First-principles data

Task: estimate the rev-vdW-DF2 result for Y₃MgO (Pm3̄m, #221).
Answer: unit cell volume (5 atoms) 110.8 Å³

Task: estimate the r²SCAN result for YZrONS (P3m1).
Answer: unit cell volume 77.05 Å³ and number of atoms in the cell 5

Task: estimate the r2SCAN+rVV10 result for 1T-tantalum(IV) selenide.
Answer: unit cell volume 66.33 Å³ and number of formula units Z 1

Q: What does PBEsol give for O3-sodium chromium oxide (R3̄m, #166)?
A: The unit cell volume (hexagonal axes, 12 atoms) is 122.1 Å³.